| crystal | symmetry | theory | unit-cell volume [Å³] | number of atoms in the cell | volume per atom [Å³] |
|---|---|---|---|---|---|
| Na₁₆Tl₄GeTe₁₂ | I23 | hybrid DFT (HSE06) | 2039 | 66 | 30.89 |